{"compound": "Mg2Sn2Bi", "space_group": "P21/m", "method": "r2SCAN+rVV10", "bulk resistivity times mean free path along the axis where the product is largest [×10⁻¹⁶ Ω m²]": 17.0}
{"compound": "RuIrTe₆", "space_group": "P1̄", "method": "r2SCAN+rVV10", "R(450 nm) [%]": 55, "R(550 nm) [%]": 50, "R(633 nm) [%]": 47, "R(650 nm) [%]": 47}
{"compound": "C₁₂H₂₆S₂", "space_group": "P1̄", "method": "r2SCAN+rVV10", "K/μ": 1.83, "longitudinal speed of sound [km/s]": 4.45, "shear wave velocity [km/s]": 2.50, "v_m [km/s]": 2.78, "T_Debye [K]": 416, "κ_min [W/m-K]": 1.3}
{"compound": "Zr2WSiGe", "space_group": "P2/m", "system": "4 + 4 superlattice", "method": "PET-MAD-S 1.6 (machine-learned potential)", "Voigt–Reuss–Hill shear modulus [GPa]": 106.1, "aggregate Young's modulus Y (VRH) [GPa]": 258.0, "Poisson's ratio (Hill)": 0.216, "polycrystalline longitudinal sound velocity [km/s]": 5.721, "transverse elastic wave velocity in the polycrystal [km/s]": 3.443, "Debye temperature (elastic) [K]": 438.1}
{"compound": "Ag3Ge", "space_group": "Pm-3m", "method": "SOGGA11", "electronic DOS in a window of about ±0.4 eV centered on the Fermi energy [states/eV per atom]": 0.321}
{"compound": "C14 TiZn₂", "method": "revTPSS", "ρ [g/cm^3]": 6.84, "electronic density of states at the Fermi level N(E_F) [per eV per atom]": 0.57}
{"compound": "MgGeN2", "space_group": "R3m", "system": "+1% uniaxial strain along [0001]", "method": "GGA-PBEsol", "lowest ω_opt(Γ) (< 0 if imaginary) [cm⁻¹]": 150.6, "isotropic average of the lattice thermal conductivity tensor at room temperature [W/m-K]": 46.88, "in-plane (⊥ c) lattice thermal conductivity at room temperature [W/m-K]": 54.00, "κ_L,c(300 K) [W/m-K]": 32.64, "direction-averaged lattice contribution to the thermal conductivity at room temperature with every element isotopically pure [W/m-K]": 52.74}
{"compound": "Ta₄Al₂CN", "space_group": "P3̄m1", "method": "HSE", "remark": "doubtful: it includes the strain energy of another functional's geometry", "formation energy per atom [eV/atom]": -0.69}
{"compound": "CsCrF3", "space_group": "I4/mcm", "method": "r2SCAN+U", "conduction-band effective mass parallel to the ab plane [mₑ]": 7.3, "electron effective mass along the c axis [mₑ]": 1.1}
{"compound": "Tl2CeNpO6", "space_group": "Fm-3m", "method": "r2SCAN+U", "magnetic moment per atom [μB per atom]": 0.00}
{"compound": "Ca₂Zn₃Ga", "space_group": "Fmmm", "method": "r²SCAN", "zinc 3d occupation number per atom": 10, "mean energy of the filled zinc 3d states measured from the Fermi level [eV]": -7.26, "gallium 4s occupation number per atom": 1.7, "mean energy of the filled gallium 4s states measured from the Fermi level [eV]": -6.07, "gallium 4p occupation number per atom": 3.6, "mean energy of the filled gallium 4p states measured from the Fermi level [eV]": -1.78}
{"compound": "SrPtZn", "space_group": "Pnma", "system": "(0 1 0) surface, d_slab = 8.9 Å", "method": "SevenNet-l3i5 (machine-learned potential)", "surface energy γ [J/m²]": 0.59}
{"compound": "Li2Sb", "space_group": "P-62c", "system": "electrons", "method": "HSE06+SOC", "thermopower at 900 K for a doping level of 1e+18 cm⁻³ [μV K⁻¹]": 10, "thermopower at 900 K for a doping level of 1e+19 cm⁻³ [μV K⁻¹]": 10, "thermopower at 900 K for a doping level of 1e+20 cm⁻³ [μV K⁻¹]": 11, "thermopower at 900 K for a doping level of 1e+21 cm⁻³ [μV K⁻¹]": 4}
{"compound": "Ga₂Ti₇O₆", "space_group": "C2/m", "system": "at 600 kelvin", "method": "r²SCAN", "remark": "metallic, and in good metals electrons carry most of the heat; by r2SCAN, their part is 6.8 W/(m K) at 300 K; the lattice part leaves out scattering by electrons, so may be too high", "lattice contribution to the thermal conductivity [W/m-K]": 5.1, "isotope-pure lattice thermal conductivity (LTC) [W/m-K]": 5.1, "phonon thermal conductivity for a grain size of 100 nm [W/m-K]": 3.9, "lattice thermal diffusivity (D_lat) [mm²/s]": 1.5, "C_V per unit volume [MJ/(m³ K)]": 3.30, "heat-capacity-weighted phonon–phonon linewidth in per cent of frequency": 1.9}
{"compound": "ordered K₀.₅Na₀.₅OH", "space_group": "I4/mcm", "method": "r²SCAN", "computed min. direct gap [eV]": 4.43}
{"compound": "Al4RhF15", "space_group": "R-3c", "system": "(11-20) surface", "method": "r²SCAN", "E_ads of CO (this calculation's functional) [eV]": -2.69, "CO bond length after adsorption [Å]": 1.126}
{"compound": "Mg2ZnSe2S", "space_group": "Cmc21", "method": "r²SCAN", "formation energy per atom [eV/atom]": -1.30}
{"compound": "CaRh₄As₃", "space_group": "P4/mmm", "system": "substitutional Ge on the As site (8-fold site), on 1 of 12 sublattice sites", "method": "GGA-PBEsol", "electronic DOS in a window of about ±0.4 eV centered on the Fermi energy [states/eV per atom]": 0.418}
{"compound": "niobium–indium arsenide (110) interface", "method": "r²SCAN", "interface energy E_int [J/m²]": 0.0216}
{"compound": "Na₆Sn₂Se₇", "space_group": "C2/c", "method": "r2SCAN+rVV10", "hole mass along an axis tilted 22° from [101̄] [mₑ]": 0.63, "hole effective mass along [010] [mₑ]": 7.0, "hole mass along an axis tilted 6° from [101] [mₑ]": 7.6}
{"compound": "Ir₂SnTe", "space_group": "P6̄m2", "system": "(202̄1) surface", "method": "r²SCAN", "surface energy γ [J/m²]": 1.02}
{"compound": "Ni₂(OH)₃Cl", "space_group": "R3̄m", "method": "r2SCAN+U", "electron effective mass for density of states calculations [mₑ]": 6.7, "effective density of states for electrons at room temperature [cm^-3]": 4.4e+20, "CB1–CB2 separation within the CBM spin channel [eV]": 0.00, "ΔE from CBM to opposite-spin CBM [eV]": 0.72, "effective mass of a hole (m*_h) [mₑ]": 2.9, "density of states effective mass of holes [mₑ]": 1.7}
{"compound": "La₃V₂N₆", "space_group": "I4/mmm", "system": "isolated Cu impurity", "method": "r²SCAN", "remark": "it replaces V; with a chemical potential of -2.29 eV for the replaced atom", "solution energy E_sol (elemental solute reference) [eV]": 1.58}
{"compound": "Ti₅Pb", "space_group": "Cmmm", "method": "r²SCAN", "computed energy gap [eV]": 0.00}
{"compound": "Cd6S5Se", "space_group": "R3m", "method": "PET-OMAD-S (machine-learned potential)", "c44 [GPa]": 13.72, "Poisson's ratio (Hill)": 0.374, "polycrystalline longitudinal sound velocity [km/s]": 4.006, "transverse elastic wave velocity in the polycrystal [km/s]": 1.798, "Debye temperature (elastic) [K]": 205.8}
{"compound": "Fe3Co", "space_group": "Cmmm", "method": "r²SCAN", "rms displacement of Fe along the a axis at 298 K [Å]": 0.060, "root-mean-square displacement of iron atoms along b at 298 K [Å]": 0.060, "root mean square atomic displacement (Fe, ∥ c, 298 K) [Å]": 0.060, "rms displacement of Co along the a axis at 298 K [Å]": 0.059, "root-mean-square displacement of cobalt atoms along b at 298 K [Å]": 0.059, "root mean square atomic displacement (Co, ∥ c, 298 K) [Å]": 0.059}
{"compound": "Ho(OH)3", "space_group": "P63/m", "method": "r²SCAN", "remark": "4f levels left out", "energy above the hull (EAH) [meV per atom]": 0.0, "ρ [g/cm^3]": 6.09, "lab value": "density = 6.02 g/cm³"}
{"compound": "GdCoSi", "space_group": "P4/nmm", "method": "r²SCAN", "V_zz(Gd) [×10²¹ V/m²]": 1.93, "Gd-site field-gradient asymmetry parameter": 0.00, "Gd NQCC (absolute value) [MHz]": 59.2, "max. NQR freq. (Gd) [MHz]": 29.6, "V_zz(Co) [×10²¹ V/m²]": -5.06, "Co-site field-gradient asymmetry parameter": 0.00}
{"compound": "Fm-3m HfN(100) on F-43m ScPtSb(100)", "method": "r2SCAN+rVV10", "shortest interfacial contact distance [Å]": 2.11, "interface dipole (ID) [eV]": -1.71}
{"compound": "Ba₃As₂S₈", "space_group": "P3̄m1", "system": "biaxially strained by +0.75% in the (0001) plane", "method": "DD-r2SCANH", "computed smallest direct gap [eV]": 2.797, "median optical transition energy [eV]": 7.826}
{"compound": "SrAg₆In₂", "space_group": "P4/mmm", "method": "r²SCAN", "bulk resistivity times mean free path along the axis where the product is largest [×10⁻¹⁶ Ω m²]": 17.3}
{"compound": "C4H6N2O", "space_group": "C2/c", "method": "r2SCAN+rVV10", "shortest H–O bond length [Å]": 1.00, "shortest H–N bond length [Å]": 1.03, "shortest C–H bond length [Å]": 1.08, "shortest C–N bond length [Å]": 1.32, "C–C nearest-neighbor distance [Å]": 1.37}